Calculations on Ca2Pt4Ga3Bi (P-4m2) with DFT-r2SCAN yield an interband ε2 (3 eV) of 7.7 and an interband ε2 (5 eV) of 7.4.